First-principles data

When Ti (Fm-3m, no. 225) is calculated with GGA-PBEsol, the e-ph coupling constant is 1.192 and the 300 K electron mean free path is 1.626 nm. In experiments on Ti (P63/mmc), the electron–phonon coupling constant is 0.38 (by McMillan's formula, from Tc and Debye temperature, mu* = 0.13).